Task: estimate the DFT-PBE result for PdMg [P4/mmm, tetragonal].
Answer: conventional cell volume 32.27 Å³ and number of formula units Z 1